First-principles data

- monoclinic Hf2AuAl2 (No. 12): r2SCAN meta-GGA states at Fermi level with spin-orbit coupling 0.37 per eV per atom
- triclinic InPS3Se (No. 1), +3% uniaxial strain along [001]: evGW@r2SCAN calculated smallest direct gap 4.056 eV